1. triclinic Fe2InSnO6 (space group P1), temp. 600 K: r²SCAN+U median mean free path of heat carriers 27 nm, median group velocity of heat-carrying phonons 3.2 km s⁻¹, median heat-carrier lifetime 6.4 ps
2. tetragonal BaIn2Te4 (space group P4/nbm), temp. 600 K: r²SCAN+rVV10 median mean free path of heat carriers 18 nm, median group velocity of heat-carrying phonons 1.4 km s⁻¹, median heat-carrier lifetime 11 ps
3. trigonal BaSr2O3 (space group P-3m1), temp. 300 K: DFT-r2SCAN median mean free path of heat carriers 19 nm, median group velocity of heat-carrying phonons 2.6 km s⁻¹, median heat-carrier lifetime 8.7 ps
4. SrCaAl4O8 (space group Imm2), at 300 K: DFT-r2SCAN median mean free path of heat carriers 15 nm, median group velocity of heat-carrying phonons 3.0 km s⁻¹, median heat-carrier lifetime 4.7 ps
5. cubic Y3Ga3Cr2O12 (space group Ia-3d), temp. 600 K: r²SCAN+U median mean free path of heat carriers 48 nm, median group velocity of heat-carrying phonons 3.8 km s⁻¹, median heat-carrier lifetime 12 ps
6. monoclinic SbP5 (space group Cm), temp. 300 K: r²SCAN+rVV10 median mean free path of heat carriers 25 nm, median group velocity of heat-carrying phonons 2.7 km s⁻¹, median heat-carrier lifetime 7.6 ps
7. Mg5NiO6 (space group C2/m), at 600 K: r²SCAN+U median mean free path of heat carriers 35 nm, median group velocity of heat-carrying phonons 5.4 km s⁻¹, median heat-carrier lifetime 5.2 ps
8. AgCuGa2Se4 (space group I-4), at 300 K: DFT-r2SCAN median mean free path of heat carriers 68 nm, median group velocity of heat-carrying phonons 1.9 km s⁻¹, median heat-carrier lifetime 33 ps
9. monoclinic YScO2Te (space group P21/m), temp. 300 K: DFT-r2SCAN median mean free path of heat carriers 29 nm, median group velocity of heat-carrying phonons 2.6 km s⁻¹, median heat-carrier lifetime 11 ps
10. orthorhombic ordered Cd0.2Zn0.8Te0.8S0.2 (space group Imm2), temp. 300 K: r²SCAN+rVV10 median mean free path of heat carriers 200 nm, median group velocity of heat-carrying phonons 2.0 km s⁻¹, median heat-carrier lifetime 92 ps
11. CaLu2O4 (space group Cmcm), at 600 K: DFT-r2SCAN median mean free path of heat carriers 9.4 nm, median group velocity of heat-carrying phonons 2.6 km s⁻¹, median heat-carrier lifetime 3.4 ps
12. columbite calcium metaniobate, temp. 600 K: DFT-r2SCAN median mean free path of heat carriers 8.1 nm, median group velocity of heat-carrying phonons 2.9 km s⁻¹, median heat-carrier lifetime 2.8 ps
13. rhombohedral Ca3FeRhO6 (space group R-3c), temp. 600 K: r²SCAN+U median mean free path of heat carriers 6.1 nm, median group velocity of heat-carrying phonons 3.6 km s⁻¹, median heat-carrier lifetime 1.5 ps
14. CoGe2 (space group Cmce), at 300 K: DFT-r2SCAN median mean free path of heat carriers 26 nm, median group velocity of heat-carrying phonons 2.9 km s⁻¹, median heat-carrier lifetime 7.3 ps
15. orthorhombic Li4Ba3As4 (space group Immm), temp. 600 K: DFT-r2SCAN median mean free path of heat carriers 8.3 nm, median group velocity of heat-carrying phonons 2.1 km s⁻¹, median heat-carrier lifetime 3.7 ps
16. trigonal MnFeGe (space group P-3m1), temp. 300 K: DFT-r2SCAN median mean free path of heat carriers 7.6 nm, median group velocity of heat-carrying phonons 2.6 km s⁻¹, median heat-carrier lifetime 2.8 ps
17. Sn3O4 (space group P42/mbc), at 600 K: DFT-r2SCAN median mean free path of heat carriers 40 nm, median group velocity of heat-carrying phonons 2.2 km s⁻¹, median heat-carrier lifetime 14 ps
18. rhombohedral ZnO (zinc(II) oxide) (space group R3m), temp. 300 K: DFT-r2SCAN median mean free path of heat carriers 120 nm, median group velocity of heat-carrying phonons 2.8 km s⁻¹, median heat-carrier lifetime 42 ps
19. monoclinic MnP2O8 (space group C2/c), temp. 600 K: r²SCAN+U median mean free path of heat carriers 13 nm, median group velocity of heat-carrying phonons 3.5 km s⁻¹, median heat-carrier lifetime 3.3 ps
20. rhombohedral NaSr3NbO6 (space group R-3c), temp. 600 K: DFT-r2SCAN median mean free path of heat carriers 14 nm, median group velocity of heat-carrying phonons 3.1 km s⁻¹, median heat-carrier lifetime 4.3 ps
21. tetragonal Ba2MnO4 (space group I4/mmm), temp. 300 K: r²SCAN+U median mean free path of heat carriers 20 nm, median group velocity of heat-carrying phonons 2.8 km s⁻¹, median heat-carrier lifetime 5.7 ps
22. monoclinic Ag2MgMnO4 (space group P2/m), temp. 600 K: r²SCAN+U median mean free path of heat carriers 15 nm, median group velocity of heat-carrying phonons 3.9 km s⁻¹, median heat-carrier lifetime 4.1 ps
23. Nb2O3 (space group R-3), at 300 K: DFT-r2SCAN median mean free path of heat carriers 110 nm, median group velocity of heat-carrying phonons 3.6 km s⁻¹, median heat-carrier lifetime 27 ps
24. orthorhombic Al5P3Se3 (space group Pmm2), temp. 300 K: DFT-r2SCAN median mean free path of heat carriers 80 nm, median group velocity of heat-carrying phonons 2.6 km s⁻¹, median heat-carrier lifetime 31 ps